Computed values

r2SCAN, of the electrons alone, at long wavelengths gives CsTaO3 in P4mm a birefringence of 0.166 and an index of refraction (n) of 1.898.
r2SCANh, of the electrons alone, at long wavelengths predicts that SbB₃O₆ in C2 has a birefringence of 0.185 and an index of refraction (n) of 1.777.